[r²SCAN+U+rVV10] In2GaCrCl6 (indium gallium chromium chloride) (R-3): volume = 26.0 Å³ per atom
[PBEsol] Sn2GeSi5 (P3m1), +1.6% biaxial strain in the (0001) plane, other dimensions held: energy relative to the unstrained cell = 6.306 meV/atom, mean in-plane stress, positive in tension = 2.616 GPa
[r²SCAN+rVV10] K8TiAs4 (potassium titanium arsenide) (Fd-3m): nearest neighbours (Ti–As) = 2.55 Å, nearest neighbours (K–Ti) = 3.29 Å, nearest neighbours (K–As) = 3.43 Å
[PBEsol+DMFT] CrMnPt4Al2 (P4/mmm), on the lattice of CrMnRh4Al2: largest lasting moment of a d shell in the paramagnet = 3.792 μB, largest instantaneous moment of a d shell = 3.957 μB
[r²SCAN+rVV10 with HSE06 band edges] cubic aluminum antimonide (111)B deposited on hexagonal molybdenum disulfide (0001): valence offset (film less substrate) = 1.10 eV, conduction offset (film less substrate) = 1.21 eV
[r²SCAN+U] Mg5V3O8 (magnesium vanadium oxide) (Amm2): net moment = 0.00 μB per atom
[r²SCAN] Sr2Pt3InGe4 (P-4m2): electrons per atom (filled shells, Pt 5d) = 9.1, band centre from the Fermi level (filled shells, Pt 5d) = -3.61 eV, electrons per atom (filled shells, In 5s) = 1.1, band centre from the Fermi level (filled shells, In 5s) = -6.50 eV, electrons per atom (filled shells, In 5p) = 2.2, band centre from the Fermi level (filled shells, In 5p) = -4.27 eV
[r²SCAN+rVV10] Ag2CdSiTeSe3 (Cm): mean on site force constant (Ag) = 53 N/m, mean on site force constant (Cd) = 74 N/m, mean on site force constant (Si) = 211 N/m, mean on site force constant (Te) = 122 N/m, mean on site force constant (Se) = 130 N/m
[r²SCAN+rVV10] R-3c Al2O3(0001) on Pnma SrCaGe(001): work of separation = 2.01 J/m², shortest distance across = 2.37 Å, interface dipole = -1.04 eV
[r²SCAN] KSrAsO4·8H2O (I41md): rms displacement along one axis at 298 K (K) = 0.140 Å, rms displacement along one axis at 298 K (Sr) = 0.117 Å, rms displacement along one axis at 298 K (H) = 0.177 Å, rms displacement along one axis at 298 K (As) = 0.096 Å, rms displacement along one axis at 298 K (O) = 0.139 Å
[r²SCAN with HSE06 band edges] tetragonal NaBH4 (P42/nmc), Mg dopant on a Na site, in equilibrium with the phases into which the crystal would decompose (remark: further charges may be stable): formation energy with Fermi level at valence band top (charge +1) = -3.09 eV, formation energy with Fermi level at valence band top (charge 0) = 3.08 eV, formation energy with Fermi level at valence band top (charge -1) = 9.19 eV
[r²SCAN] YMgInS4 (yttrium magnesium indium sulfide) (Imma) (remark: without LO-TO splitting): top optical phonon = 359 cm⁻¹
[r²SCAN with HSE06 band edges] LaCuOS (P4/nmm), F dopant on a S site, in the growth that favours it most: formation energy with Fermi level at valence band top (charge +1) = 1.03 eV, formation energy with Fermi level at valence band top (charge 0) = 2.82 eV, formation energy with Fermi level at valence band top (charge -1) = 3.97 eV
[r²SCAN+rVV10] BiSbTeSe2 (R3m): elastic constant (C11) = 84.7 GPa, elastic constant (C12) = 22.8 GPa, elastic constant (C13) = 19.4 GPa, elastic constant (C33) = 35.9 GPa, elastic constant (C44) = 18.4 GPa, elastic constant (C14) = -9.5 GPa
[GW (G₀W₀@PBE)] LiBiS2 (lithium bismuth sulfide) (R-3m), -1.5% biaxial strain in the (0001) plane: theoretical smallest direct gap = 2.071 eV
[r²SCAN] CaRhGe2 (calcium rhodium germanide) (Immm): absorption of a small sphere in water (400 to 700 nm) = 20 μm²/μm³, absorption of a small sphere in water (700 to 1350 nm) = 7.1 μm²/μm³
[PBEsol] ordered Hg0.5Zn0.5O (R-3m): mean electron mass = 0.33 electron masses
[r²SCAN+rVV10] Mo2Te3Se (P-6m2), at 600 K: median speed (heat carriers along the best direction) = 2.0 km/s, median lifetime (heat carriers along the best direction) = 18 ps
[r²SCAN + spin-orbit coupling] HfPtSi (hafnium platinum silicide) (Pnma) (remark: The undoped crystal's own electrons and holes change the coefficient by 10 μV/K or more up to 10²⁰ per cm³ at 300 K, up to 10²¹ at 600 K and up to 10²¹ at 900 K, and the second set's often at heavier doping and lower temperature too. Those values, of which some even have their sign reversed, hang on the overlap, and on giving electrons and holes the same relaxation time. HSE06 gives these bands no gap): undoped Seebeck coefficient (300 K) = -5 μV/K, undoped Seebeck coefficient (600 K) = -8 μV/K, undoped Seebeck coefficient (900 K) = -19 μV/K
[r²SCAN] FeSeS (P21/c), at 300 K: frequency below which heat is carried in 100 nm grains (50%) = 127 cm-1, frequency below which heat is carried in 100 nm grains (90%) = 243 cm-1
[r²SCAN+rVV10] K12Hg2BiTe5 (potassium mercury bismuth telluride) (R-3m): bulk modulus = 16 GPa
[r²SCANh] Ca16Ge16PN31 (C2): theoretical band gap = 3.93 eV
[r²SCAN] Sc6TeSe3S2 (C2/m): resistivity times mean free path along worst axis = 33.2 ×10⁻¹⁶ Ω m²
[HSE06 with r²SCAN's spin-orbit shift] ZnPS3 on MoO3 (remark: unreliable, as it has next to no gap): theoretical lower sheet's gap = 3.04 eV, theoretical upper sheet's gap = 3.43 eV